Simulation summary

| Compound | Space group | Functional | Result |
|---|---|---|---|
| Ho4Ni11In20 | C2/m | r2SCAN meta-GGA | E_above_hull 10 meV/atom; DOS at EF 0.38 per eV per atom; band-structure Sommerfeld coefficient γ_band 31.2 mJ/(mol K²); calculated density 9.14 g/cm³ |
| BaNiAs | P213 | r2SCAN meta-GGA | E_above_hull 45 meV/atom; crystal binding energy relative to isolated atoms 4.03 eV/atom; DOS at EF 0.45 per eV per atom; band-structure Sommerfeld coefficient γ_band 3.18 mJ/(mol K²); calculated density 6.45 g/cm³ |
| cubic Ca₁₂Pd₆Bi | Im3̄ | r2SCAN meta-GGA | E_above_hull 82 meV/atom; crystal binding energy relative to isolated atoms 3.30 eV/atom; DOS at EF 0.51 per eV per atom; band-structure Sommerfeld coefficient γ_band 22.8 mJ/(mol K²); calculated density 4.04 g/cm³; energy of formation including the spin-orbit interaction -0.557 eV/atom |
| orthorhombic Li₄BaYb₂As₄ | Immm | r2SCAN meta-GGA | E_above_hull 42 meV/atom; crystal binding energy relative to isolated atoms 3.28 eV/atom; DOS at EF 0.55 per eV per atom; band-structure Sommerfeld coefficient γ_band 14.3 mJ/(mol K²); calculated density 5.80 g/cm³; energy of formation including the spin-orbit interaction -1.106 eV/atom |
| orthorhombic Ag₃In₃Ga₈ | Immm | r2SCAN meta-GGA | E_above_hull 68 meV/atom; crystal binding energy relative to isolated atoms 2.71 eV/atom; DOS at EF 0.33 per eV per atom; band-structure Sommerfeld coefficient γ_band 10.9 mJ/(mol K²); calculated density 7.44 g/cm³ |
| orthorhombic ZrAu₄ | Pnma | r2SCAN meta-GGA | E_above_hull 0.0 meV/atom; crystal binding energy relative to isolated atoms 4.34 eV/atom; DOS at EF 0.36 per eV per atom; band-structure Sommerfeld coefficient γ_band 4.20 mJ/(mol K²); calculated density 16.16 g/cm³; energy of formation including the spin-orbit interaction -0.483 eV/atom |
| trigonal Ti₁₀GeBi₆ | P3̄1m | r2SCAN meta-GGA | E_above_hull 69 meV/atom; crystal binding energy relative to isolated atoms 4.05 eV/atom; DOS at EF 0.65 per eV per atom; band-structure Sommerfeld coefficient γ_band 26.2 mJ/(mol K²); calculated density 8.97 g/cm³; energy of formation including the spin-orbit interaction -0.226 eV/atom |
| tetragonal SrZn₄Sn₃ | P4/mmm | r2SCAN meta-GGA | E_above_hull 86 meV/atom; crystal binding energy relative to isolated atoms 2.37 eV/atom; DOS at EF 0.31 per eV per atom; band-structure Sommerfeld coefficient γ_band 5.76 mJ/(mol K²); calculated density 6.24 g/cm³; energy of formation including the spin-orbit interaction -0.189 eV/atom |
| tetragonal Mg₃HfPd₄ | I4/mmm | r2SCAN meta-GGA | E_above_hull 8 meV/atom; crystal binding energy relative to isolated atoms 4.20 eV/atom; DOS at EF 0.53 per eV per atom; band-structure Sommerfeld coefficient γ_band 10.08 mJ/(mol K²); calculated density 8.54 g/cm³; energy of formation including the spin-orbit interaction -0.710 eV/atom |
| BaAsN | C2/m | r2SCAN+rVV10 | E_above_hull 50 meV/atom; crystal binding energy relative to isolated atoms 4.22 eV/atom; DOS at EF 0.43 per eV per atom; band-structure Sommerfeld coefficient γ_band 3.03 mJ/(mol K²); calculated density 4.75 g/cm³ |
| orthorhombic RhPt₃Zn | Cmcm | r2SCAN meta-GGA | E_above_hull 26 meV/atom; crystal binding energy relative to isolated atoms 5.06 eV/atom; DOS at EF 0.84 per eV per atom; band-structure Sommerfeld coefficient γ_band 9.95 mJ/(mol K²); calculated density 17.17 g/cm³; energy of formation including the spin-orbit interaction -0.254 eV/atom |
| tetragonal Ta₂NbSb | P4₂/mmc | r2SCAN meta-GGA | E_above_hull 1 meV/atom; crystal binding energy relative to isolated atoms 6.45 eV/atom; DOS at EF 0.31 per eV per atom; band-structure Sommerfeld coefficient γ_band 2.92 mJ/(mol K²); calculated density 13.06 g/cm³; energy of formation including the spin-orbit interaction -0.233 eV/atom |